Na3GdMn2O6 (P-1) was studied in a learned potential, quasi-harmonic to first order, on a structure that the potential relaxed and DFT didn't, where its orientationally averaged coefficient of linear thermal expansion α at 300 K from a machine-learned interatomic potential equals 16.6 ×10⁻⁶ K⁻¹, its average coefficient of linear thermal expansion between 300 and 1000 K from a machine-learned interatomic potential equals 18.1 ×10⁻⁶ K⁻¹, its thermodynamic Grüneisen parameter at 300 K computed with a machine-learned interatomic potential equals 1.45 and its thermal pressure coefficient at 300 K from a machine-learning potential equals 4.08 MPa/K.
Within PBEsol+SOC, half-Heusler ScPdSb (F-43m) is found to have a V/N of 20.8 Å³ per atom.